Within SOGGA, monoclinic As3Cd2NSn2 in #5 is found to have a lowest optical phonon at the zone centre (negative if imaginary) of 43.26 cm⁻¹.
Within r²SCAN+U, cubic CdF6K2Ni in #225 is found to have an electron density of states mass of 0.51 m_e, an effective density of conduction states at 300 K of 9.2e+18 per cm³, a distance to the next conduction band of its spin of 0.56 eV, a hole mass of 1.2 m_e, a hole density of states mass of 2.5 m_e and an effective density of valence states at 300 K of 9.7e+19 per cm³.